{"compound": "Sr3ZrTi2O9", "space_group": "P4/mmm", "method": "MACE-MPA-0 (machine-learned potential)", "conventional cell volume (Z = 1) [Å³]": 197.3}
{"compound": "HfZrCu2Ga2", "space_group": "P-6m2", "method": "DFT-LDA", "conventional cell volume [Å³]": 185.7, "number of atoms in the cell": 12}
{"compound": "K2SiS3", "space_group": "C2/m", "method": "r²SCAN", "conventional cell volume (Z = 4) [Å³]": 654.8}
{"compound": "Hf2ZrWC4", "space_group": "C2/m", "method": "SevenNet-l3i5 (machine-learned potential)", "conventional cell volume [Å³]": 194.6, "number of formula units Z": 2}
{"compound": "Sn4LaCa", "space_group": "F-43m", "method": "MACE-MPA-0 (machine-learned potential)", "conventional cell volume (24 atoms) [Å³]": 703.9, "volume per atom [Å³]": 29.33}
{"compound": "NiFeTa4", "space_group": "P4/mcc", "method": "r²SCAN", "conventional cell volume (Z = 2) [Å³]": 186.8}
{"compound": "Ba3As2Se6", "space_group": "R3c", "method": "r2SCAN+rVV10", "conventional cell volume (hexagonal axes) [Å³]": 2046, "number of atoms in the cell": 66}
{"compound": "SnIn2Ag2", "space_group": "P4/mbm", "method": "MACE-MPA-0 (machine-learned potential)", "conventional cell volume [Å³]": 231.8, "number of atoms in the cell": 10, "volume per atom [Å³]": 23.18}
{"compound": "MgIr8", "space_group": "I4/mmm", "method": "GGA-PBEsol", "conventional cell volume (18 atoms) [Å³]": 255.8}
{"compound": "VLi3Cs2O4", "space_group": "Ibam", "method": "r2SCAN+U", "conventional cell volume (Z = 4) [Å³]": 607.6}
{"compound": "ScNdGe", "space_group": "I4/mmm", "method": "r²SCAN", "conventional cell volume [Å³]": 298.2, "number of formula units Z": 4}
{"compound": "NbTaCS2", "space_group": "C2/m", "method": "BEEF-vdW", "conventional cell volume (Z = 4) [Å³]": 339.8}
{"compound": "V3YO9", "space_group": "C2/c", "method": "r²SCAN", "conventional cell volume [Å³]": 952.6, "number of atoms in the cell": 52}
{"compound": "Mo3Ta", "space_group": "Immm", "method": "EAM (force field)", "conventional cell volume [Å³]": 128.7, "number of formula units Z": 2}
{"compound": "ordered Ba0.5Ca0.5Rh2", "space_group": "F-43m", "method": "r²SCAN", "conventional cell volume [Å³]": 455.0, "number of atoms in the cell": 24}
{"compound": "Zn3HfLi2", "space_group": "P4/mmm", "method": "r2SCAN+SOC", "conventional cell volume (Z = 1) [Å³]": 92.21}